| Compound | Theory | Interface energy per unit area [J/m2] |
|---|---|---|
| HfNi2Si2/AlN(0001) interface | r2SCAN | 2.12 |
| NbSi2 on AlGaN2(0001) | r2SCAN | 2.16 |
| ZrSi/Si(110) interface, with Hf segregation | r2SCAN | 0.81 |
| PtBi2/CdZnTe2(110) interface | r2SCAN | 0.78 |
| Li/O-terminated diamond(001) interface | r2SCAN | -7.13 |
| Zr3Cu4Si2/ZnTe(001) interface | r2SCAN | 0.57 |
| Ga/CdSe(10-10) interface | r2SCAN | 0.254 |
| TaPd2/β-Ga2O3(-201) interface | r2SCAN | 0.37 |